{"formula": "low-temperature Li3AsO4", "case": "electrons", "xc": "r2SCAN + spin-orbit coupling", "S at carrier concentration 1e+18 cm⁻³ and T = 300 K [μV/K]": -426, "S at carrier concentration 1e+19 cm⁻³ and T = 300 K [μV/K]": -233, "S at carrier concentration 1e+20 cm⁻³ and T = 300 K [μV/K]": -80}
{"formula": "BaAu2O4", "sg": "I41/a, #88", "xc": "r2SCAN + spin-orbit coupling", "remark": "The holes are so heavy that they may hop rather than move in bands, which the calculation assumes", "intrinsic thermopower at 900 K [μV/K]": 144}
{"formula": "δ-GeS2", "case": "600 K", "xc": "r2SCAN+rVV10", "lattice thermal conductivity along the a axis within a single 100 nm grain [W m-1 K-1]": 0.81, "intragrain lattice thermal conductivity along b for a grain size of 100 nm [W m-1 K-1]": 0.81, "single-grain lattice thermal conductivity κ_l (c axis, 100 nm grain) [W m-1 K-1]": 0.98}
{"formula": "W2RhPt", "sg": "Cmmm", "xc": "r2SCAN", "principal EFG component V_zz at the Rh site [×10²¹ V/m²]": 3.50, "EFG asymmetry parameter η at the Rh site": 0.79}
{"formula": "Y6Pd2Zn", "sg": "Immm, #71", "xc": "r2SCAN", "real part of the dielectric function at 633 nm": -3.5, "imaginary relative permittivity (2nk) at 633 nm": 19}
{"formula": "Ac2GaN3", "sg": "C2/c, #15", "case": "(100) facet", "xc": "r2SCAN", "specific surface energy [J m-2]": 1.2}
{"formula": "Na2SiMoN4", "sg": "I-4, #82", "case": "under biaxial strain of +3% in the (001) plane", "xc": "PET-OMAD-S+D3(BJ) (machine-learned potential)", "volume per atom [A^3/atom]": 13}
{"formula": "CaTl2Bi2", "sg": "Cmcm, #63", "xc": "HISS", "remark": "doubtful: it relaxed to a cell whose proportions differ from the given one's by over 8%", "volume per atom [A^3/atom]": 31}
{"formula": "SrF3", "sg": "Cmcm, #63", "xc": "r2SCAN", "F 2p orbital occupancy per atom": 5.5, "occupied F 2p band centre relative to the VBM [eV]": -1.21}
{"formula": "ErNiC2", "sg": "Amm2", "xc": "r2SCAN", "ε_2^inter(0.5 eV)": 3.5, "ε_2^inter(0.75 eV)": 5.4, "ε_2^inter(1 eV)": 5.5, "ε_2^inter(1.25 eV)": 6.5, "ε_2^inter(1.5 eV)": 9.1, "ε_2^inter(2 eV)": 16}
{"formula": "SrMoSbO6", "sg": "P-31c, #163", "xc": "r2SCAN+U", "shear modulus G [GPa]": 40.8, "Young's modulus [GPa]": 107, "Poisson ratio (ν)": 0.32, "calculated density [g/cm³]": 5.13, "bulk modulus [GPa]": 83.4, "universal anisotropic index": 1.6}
{"formula": "Sc2HfSb3", "sg": "I4/mmm, #139", "xc": "r2SCAN+rVV10", "unscreened free-electron (Drude) plasma energy [eV]": 3.98, "lowest plasmon excitation energy [eV]": 16.47, "total solar absorptance of an opaque surface [%]": 55, "visible light transmission (VLT) through a 10 nm film [%]": 30, "width of the hyperbolic region [eV]": 0.00, "mean imaginary dielectric constant ε₂ due to interband transitions at wavelengths of 800 to 2500 nm": 11}
{"formula": "Tl3IClF", "sg": "P21/m, #11", "xc": "r2SCAN+rVV10", "Cl 3p orbital occupancy per atom": 5.4, "occupied Cl 3p band centre relative to the VBM [eV]": -2.17, "F 2p orbital occupancy per atom": 5.6, "occupied F 2p band centre relative to the VBM [eV]": -3.31}
{"formula": "Cs3GaS3", "sg": "C2/m", "xc": "r2SCAN + spin-orbit coupling", "magnitude of the valence-band spin splitting [meV]": 0.00, "k-linear spin-splitting coefficient of the valence band [eV Å]": 0.00, "spin splitting Δ_CB [meV]": 0.00, "spin-splitting coefficient α for conduction electrons [eV Å]": 0.00}
{"formula": "BeHgS2", "sg": "Pmn21", "xc": "HSE06", "calculated bandgap energy [eV]": 2.0}
{"formula": "Hf5Ti2C7", "sg": "C2/m, #12", "xc": "HSE06", "density of states N(E) averaged over approximately E_F ± 0.4 eV [states/eV per atom]": 0.102}
{"formula": "C32H37BrO5", "sg": "P1, #1", "xc": "r2SCAN+rVV10", "E_hull [meV atom⁻¹]": 179, "cohesive energy [eV atom⁻¹]": 4.81, "calculated density [g/cm³]": 1.44}
{"formula": "Zr5AlSn2", "sg": "I4/mcm, #140", "case": "119Sn Mössbauer spectrum", "xc": "r2SCAN", "chemical isomer shift of tin relative to SnO2 or CaSnO3 [mm/s]": 1.66, "Sn quadrupole splitting [mm/s]": -0.95, "principal EFG component V_zz at the Sn site [×10²¹ V/m²]": 10.1, "EFG asymmetry parameter η at the Sn site": 0.92}
{"formula": "Sr3Ga3Ge2SbO14", "sg": "P321, #150", "xc": "r2SCAN", "max. EO coefficient r_ij [pm/V]": 1.10, "maximum n³r [pm/V]": 6.36, "largest electro-optic n³r normalised to the permittivity along the field [pm/V]": 0.59}
{"formula": "ZrNbAs", "sg": "I4/mmm, #139", "case": "under biaxial strain of -0.8% in the (001) plane", "xc": "r2SCAN", "volume per atom [A^3/atom]": 18}
{"formula": "beryllium telluride (110)/lanthanum hafnate (110) interface", "xc": "r2SCAN+rVV10 with HSE06 band edges", "barrier height for holes going from BeTe to La2Hf2O7 [eV]": 3.19, "barrier height for electrons going from La2Hf2O7 to BeTe [eV]": -0.33}
{"formula": "ordered InP0.4As0.6", "sg": "I-4m2, #119", "case": "(100) facet, 6.4 Å slab", "xc": "r2SCAN", "conduction band minimum below the vacuum level [eV]": 4.4}
{"formula": "TaNbWMo", "sg": "P4mm", "xc": "optB88-vdW", "heat of formation [eV atom⁻¹]": -0.1}
{"formula": "Mn2Ir5SnB2", "sg": "P4/mbm, #127", "xc": "r2SCAN", "principal EFG component V_zz at the B site [×10²¹ V/m²]": 0.37, "magnitude of e²qQ/h at the B site [MHz]": 0.368, "highest ν_NQR(B) [MHz]": 0.188}